Sc-Ti-Al compound ScTiAl2 (#123) by r2SCAN => spin polarization at EF 28 %
L21 Cu2ZnAl by r2SCAN => Re(ε) at 633 nm 6.2, absorptive part ε2 of the complex permittivity for 633 nm light 27
Sn2TeAt2 (#166), at 300 K by r2SCAN+rVV10 => heat-carrier mean free path (median) 16 nm, κ-weighted median phonon speed 1.3 km/s, median lifetime of heat-carrying phonons 14 ps
SiSe (#62) by r2SCAN => high-frequency dielectric constant 15.04
SrB2S4 (I4/m) by PBEsol => lowest Γ-point phonon frequency excluding acoustic modes (imaginary reported as negative) -85.13 cm^-1
Fe6OF11 (#8) by r2SCAN+U shifted to the HSE06 gap => calculated E_onset − Eg 0.14 eV, energy at which direct absorption first reaches 10 per micrometre 3.10 eV, direct contribution to the absorption coefficient at 589 nm 1.0 per μm, ideal solar conversion efficiency of a 0.5 micron thick PV cell without phonon-assisted absorption 6.5 %
V4Cr2Ga3C3 (C2/c) by r2SCAN => ρλ along the worst axis 56.1 ×10⁻¹⁶ Ω m²
Ti4SnPN2 (#187) by MACE-MPA-0 (machine-learned potential) => formation enthalpy -1.28 eV atom⁻¹
TbRhSi3 (I4mm) by r2SCAN => Bader partial charge averaged over Tb sites 1.64 e, Bader partial charge averaged over Rh sites -1.74 e, Bader partial charge averaged over Si sites 0.03 e
BaMgCo2F8 (P-1) by r2SCAN+U => shear elastic modulus 25.5 GPa, E-modulus 66.1 GPa, Poisson ratio 0.30, ρ_calc 4.22 g cm⁻³, bulk modulus (K) 48.9 GPa, universal anisotropy index A^U 1.5
C6H9GdO9 (P21) by r2SCAN+rVV10 => 2p orbital population per C atom (occupied states) 2.2, C 2p-band center vs. VBM (occupied states) -5.28 eV, 2p orbital population per O atom (occupied states) 4.6, O 2p-band center vs. VBM (occupied states) -3.25 eV
In3Ga4N3As4 (R3m) by PET-OMat-S (machine-learned potential) => G_Hill 21.46 GPa, polycrystalline Young's modulus (Hill) 58.38 GPa, elastic stiffness c11 88.58 GPa, elastic stiffness c12 58.74 GPa, elastic stiffness c13 47.94 GPa, elastic stiffness c33 150.2 GPa
Sr-Ca-Cu compound SrCa3Cu (#11) by PBEsol with the coupling to phonons => Sommerfeld coefficient 13.42 mJ/(mol K²)
CdP4O11 (#2) by r2SCAN + spin-orbit coupling => SOC-induced valence-band spin splitting 0.00 meV, valence-band spin-splitting coefficient α 0.00 eV Å, energy separation of the spin-split conduction bands 0.00 meV, linear spin-splitting coefficient of the conduction band 0.00 eV Å
Sr4Rh2HfO9 (strontium rhodium hafnium oxide) (#150) by r2SCAN => Bader partial charge averaged over Sr sites 1.62 e, Bader partial charge averaged over Rh sites 1.21 e, Bader partial charge averaged over Hf sites 2.52 e, Bader partial charge averaged over O sites -1.27 e
Ba3Er4O9 (barium erbium oxide) (#155) by GW (G0W0@r2SCAN) (remark: 4f levels left out) => calculated smallest valence-to-conduction band separation at the same k-point 5.24 eV, Z(VBM) 0.77, Z factor at the conduction band edge 0.84
Mg4Rh5Ge (magnesium rhodium germanide) (#123) by r2SCAN => formation enthalpy -0.53 eV atom⁻¹
VFe3Ga (Cmcm) by r2SCAN => 4p orbital population per Ga atom (occupied states) 2.9, mean energy of the filled gallium 4p states measured from the Fermi level -3.74 eV
alpha-LiIO3 by r2SCAN => position of the strongest infrared absorption band 756 cm^-1, intensity of the strongest IR band 1028 km/mol, total IR intensity 2695 km/mol, max. polar LO freq. 840 cm^-1
CaPtIrO6 (calcium platinum iridium oxide) (#163) by HSE06 => high-frequency dielectric constant 7.76, refractive index n 2.78, birefringence 1.020, reflectance in the transparent region below the gap 0.222, electronic polarizability volume 19.2 Å³ per formula unit
Sr2NiPt3Ge4 (strontium nickel platinum germanide) (#115) by r2SCAN => 4p orbital population per Ge atom (occupied states) 3.0, mean energy of the filled germanium 4p states measured from the Fermi level -3.52 eV
argyrodite Ag8SiSe6 (#31) by r2SCAN shifted to the HSE06 gap => n(0) 2.96, high-frequency dielectric constant 8.74, index of refraction at 589 nm 3.12, birefringence in the long-wavelength limit 0.054, birefringence Δn at 589 nm 0.073, energy at which direct absorption first reaches 1 per micrometre 1.05 eV
Zr3CN2 (#71) by r2SCAN => volume-normalized absorption cross section of a small nanosphere in water (400–700 nm) 39 μm²/μm³, volume-normalized absorption cross section of a small nanosphere in water (700–1350 nm) 2.8 μm²/μm³
Y8Ge3Se3S (#166) by r2SCAN+rVV10 => 4p orbital population per Se atom (occupied states) 4.6, mean energy of the filled selenium 4p states measured from the Fermi level -4.57 eV, 3p orbital population per S atom (occupied states) 4.7, mean energy of the filled sulfur 3p states measured from the Fermi level -4.94 eV
Bi2MgIrO6 (bismuth magnesium iridium oxide) (#14) by r2SCAN => B/G ratio 1.78, longitudinal sound velocity 4.38 km/s, shear wave velocity 2.48 km/s, Debye sound velocity vD 2.76 km/s, Debye temp. 353 K, lower limit of lattice thermal conductivity 0.96 W/m·K
CaMg2MoN4 (calcium magnesium molybdenum nitride) (#31) by r2SCAN => refractive index for polarisation parallel to the a-axis 2.233, index of refraction for b-polarized light 2.186, refractive index for polarisation parallel to the c-axis 2.243
P4/nmm SnO(001) on F-43m ZnS(100) by r2SCAN+rVV10 with HSE06 band edges => valence band offset (film relative to the substrate) 0.96 eV, conduction band offset (film relative to the substrate) -2.20 eV
Nd-Be compound NdBe13 (#226) by r2SCAN => distance between nearest beryllium atoms 2.15 Å, nearest-neighbour Nd–Be distance 3.04 Å
chalcopyrite BeGeP2, missing P atom by DD-RSH-CAM => ε(+/0) − Ev 0.64 eV, Ec − ε(+/0) 1.05 eV, ε(0/−) − Ev 1.17 eV, Ec − ε(0/−) 0.51 eV
Th-Ag-Sn compound ThAgSn (#194) by r2SCAN => interband part of Im ε(ω) at a photon energy of 0.5 eV 22, interband part of Im ε(ω) at a photon energy of 0.75 eV 24, interband part of Im ε(ω) at a photon energy of 1 eV 43, interband part of Im ε(ω) at a photon energy of 1.25 eV 33, interband part of Im ε(ω) at a photon energy of 1.5 eV 23, interband part of Im ε(ω) at a photon energy of 2 eV 21
Co3RhSe8 (cobalt rhodium selenide) (#12) by r2SCAN+rVV10 => interband part of Im ε(ω) at a photon energy of 3 eV 11, interband part of Im ε(ω) at a photon energy of 5 eV 6.2
InGa4Sb5 (indium gallium antimonide) (#160), at 1.5 GPa by HSE06 => cell volume per atom 29.3 Å3/atom